Calculated properties

Al2Se3 (space group Imm2)
functional: r2SCAN
unit cell volume: 253.6 Å³
number of atoms in the cell: 10

Ba2Pd5Zn12 (space group R-3m)
functional: r2SCAN
unit cell volume (hexagonal axes): 1016 Å³
number of formula units Z: 3

Nb2NiSb (space group P21/m)
functional: PET-OMat-S (machine-learned potential)
unit cell volume (Z = 2): 140.0 Å³

HgPb3Se2Te2 (space group Cmmm)
functional: revTPSS
unit cell volume: 484.9 Å³
number of atoms in the cell: 16

CsAuF6 (space group R-3m)
functional: CAM-B3LYP
unit cell volume (hexagonal axes): 458.9 Å³
number of atoms in the cell: 24

C3H10Cl2N2O4 (space group P-1)
functional: MACE-MPA-0+D3(BJ) (machine-learned potential)
unit cell volume (42 atoms): 434.6 Å³

Ag3InGeO5 (space group Amm2)
functional: r2SCAN
unit cell volume (80 atoms): 1079 Å³

RbBeCl3 (space group Cmc21)
functional: r2SCAN
unit cell volume: 541.8 Å³
number of formula units Z: 4
volume per atom: 27.09 Å³

MnGe2I6 (space group C2/m)
functional: SCAN+rVV10
unit cell volume (Z = 2): 633.4 Å³

Sr2ScO4 (space group I4/mmm)
functional: LDA
unit cell volume: 200.0 Å³
number of atoms in the cell: 14

TaCuZn2 (space group P4/mmm)
functional: PET-OMAD-S (machine-learned potential)
unit cell volume (Z = 1): 55.57 Å³

CsRbSe (space group P4/nmm)
functional: r2SCAN+rVV10
unit cell volume: 248.2 Å³
number of atoms in the cell: 6
volume per atom: 41.37 Å³

Hf4Ga2S (space group P-1)
functional: r2SCAN
unit cell volume (Z = 1): 129.9 Å³

CSi4 (space group Imm2)
functional: GFN1-xTB (tight binding)
unit cell volume (20 atoms): 341.7 Å³

Sc2MnCdC (space group P4/mmm)
functional: r2SCAN
unit cell volume (5 atoms): 83.88 Å³

Ag2MgP2S6 (space group C2/c)
functional: r2SCAN+rVV10
unit cell volume: 913.0 Å³
number of atoms in the cell: 44
volume per atom: 20.75 Å³